Ba4Mn3CmO12 [#12] / r2SCAN+U / unit cell volume (40 atoms): 558.4 Å³ / volume per atom: 13.96 Å³
IrMnS4 [#14] / LDA / unit cell volume (12 atoms): 164.1 Å³
RbAsS3 [#71] / PET-MAD-S 1.6 (machine-learned potential) / unit cell volume: 586.1 Å³ / number of formula units Z: 4
Ta3NbV4O20 [#6] / r2SCAN+rVV10 / unit cell volume (28 atoms): 457.8 Å³
L10 TiIr / HSE06 / unit cell volume (Z = 1): 29.45 Å³ / volume per atom: 14.72 Å³
double perovskite Pb2FeMoO6 / MACE-MPA-0 (machine-learned potential) / unit cell volume: 526.3 Å³ / number of atoms in the cell: 40
Na3LiS4 [#38] / SevenNet-0 (machine-learned potential) (remark: doubtful: it relaxed to a cell whose proportions differ from the given one's by over 8%) / unit cell volume (16 atoms): 381.4 Å³ / volume per atom: 23.84 Å³
SrAgAl3Ga3 [#99] / PET-OMAD-S (machine-learned potential) / unit cell volume: 159.9 Å³ / number of atoms in the cell: 8
Li2SnMoO6 [#146] / PET-OMAD-S (machine-learned potential) / unit cell volume (hexagonal axes): 311.3 Å³ / number of atoms in the cell: 30 / volume per atom: 10.38 Å³
HfZrO4 [#4] / PBEsol / unit cell volume: 133.4 Å³ / number of atoms in the cell: 12
YScSCl2 [P3m1] / r2SCAN+rVV10 / unit cell volume: 111.2 Å³ / number of atoms in the cell: 5
Sr2CuO2F [#166] / r2SCAN / unit cell volume (hexagonal axes, Z = 3): 329.0 Å³ / volume per atom: 18.28 Å³